Calculated properties

Within r²SCAN+rVV10, C11H17N5O5 in C2 is found to have a distance to the next valence band of 0.14 eV.
an Al₃Sr/HfSiO₄ stack was studied in r2SCAN (remark: a learned potential made the glass; this method failed a lab check: effective work function on HfO₂), where its effective work function equals 3.758 eV.
Within PET-OMAD-S+D3(BJ) (machine-learned potential), a neutral vacancy on the Ga sublattice (V_{Ga}) (next to 4 As) in orthorhombic ordered GaP₀.₃₇₅As₀.₃₇₅Sb₀.₂₅ in No. 38 (32-atom cell, μ_i = μ_i(pure element)) is found to have a defect formation energy of 2.71 eV.
hexagonal molybdenum ruthenium phosphide (MoRuP) in No. 189 was studied in r2SCAN, where its mean Bader basin volume (Mo) equals 13.5 Å³, its mean Bader basin volume (Ru) equals 14.1 Å³ and its mean Bader basin volume (P) equals 13.1 Å³.